Calculated properties

Within r2SCAN+rVV10, trigonal CrAt3 in #163 is found to have a volume of the conventional unit cell of 594.4 Å³ and a number of atoms in the cell of 16.
hexagonal BaAgP in #194 was studied in PBEsol, where its volume of the unit cell (6 atoms) equals 150.1 Å³.
orthorhombic BaPtZn3 in #36 was studied in MACE-MPA-0 (machine-learned potential), where its conventional cell volume equals 449.9 Å³ and its number of formula units Z equals 4.
orthorhombic cadmium iodide (CdI2) in #51 was studied in optB86b-vdW, where its unit cell volume (12 atoms) equals 436.2 Å³ and its volume per atom equals 36.35 Å³.
Within r²SCAN, trigonal ZrSiC2 in #156 is found to have a cell volume V (4 atoms) of 53.46 Å³ and a volume per atom of 13.37 Å³.
LiGa3SnP4 in P3m1 was studied in r2SCAN+rVV10, where its cell volume equals 188.4 Å³ and its number of formula units Z equals 1.
Ce3Si in Pm-3m was studied in PBE, where its volume of the conventional unit cell (Z = 1) equals 96.32 Å³.
Within HSEsol, CuGeAsSe in R3m is found to have a cell volume (hexagonal axes) of 254.3 Å³ and a number of formula units Z of 3.
Within PET-OMat-S (machine-learned potential), rhombohedral TiCrC2 in #166 is found to have a cell volume V (hexagonal axes) of 111.5 Å³ and a number of formula units Z of 3.
Within r²SCAN, monoclinic Ti2Nb4C3S3 in #15 is found to have a volume of the unit cell (Z = 4) of 641.8 Å³.
Within r²SCAN, rhombohedral Rb2KSbF6 in #146 is found to have a unit cell volume (hexagonal axes) of 588.6 Å³ and a number of atoms in the cell of 30.
Within LDA, cubic aluminum nitride (AlN) in #225 is found to have a unit cell volume of 64.17 Å³, a number of formula units Z of 4 and a volume per atom of 8.021 Å³.
orthorhombic Ni3FeO4 in #69 was studied in r2SCAN+U, where its cell volume equals 301.4 Å³ and its number of atoms in the cell equals 32.
monoclinic ordered WSe0.25S1.75 in #8 was studied in PET-MAD-S 1.6+D3(BJ) (machine-learned potential), where its unit cell volume (24 atoms) equals 439.7 Å³.
hexagonal BaGe3 in #194 was studied in LDA (remark: doubtful: the k-mesh, or the interpolation on it, may be too coarse), where its cell volume equals 192.4 Å³ and its number of formula units Z equals 2.
monoclinic Ta4Nb2AsPC4 in #8 was studied in WC, where its conventional cell volume equals 335.9 Å³, its number of formula units Z equals 2 and its volume per atom equals 13.99 Å³.
trigonal KCdYF6 in #149 was studied in r²SCAN, where its cell volume (Z = 1) equals 164.7 Å³ and its volume per atom equals 18.30 Å³.
rhombohedral ordered Sn0.5Ge0.25Si0.25 in #160 was studied in PBE, where its unit cell volume (hexagonal axes, 12 atoms) equals 348.8 Å³.
Within HSE06, monoclinic Ga3P2Sb in #8 is found to have a volume of the unit cell (24 atoms) of 552.8 Å³ and a volume per atom of 23.03 Å³.
Within WC, AgNaSn2Cl6 in R3 is found to have a cell volume (hexagonal axes) of 796.9 Å³, a number of formula units Z of 3 and a volume per atom of 26.56 Å³.
tetragonal MgTi2Pt3 in #123 was studied in r²SCAN, where its unit cell volume (Z = 1) equals 92.24 Å³ and its volume per atom equals 15.37 Å³.
Within PBEsol, orthorhombic Ta2SiGe3 in #38 is found to have a cell volume of 186.0 Å³ and a number of formula units Z of 2.
monoclinic K2Ba2GaBO6 in #8 was studied in PBEsol, where its cell volume V (Z = 2) equals 398.9 Å³.
Within rMS-RPBEl, cubic Mg3Ga in #221 is found to have a cell volume V of 84.61 Å³ and a number of formula units Z of 1.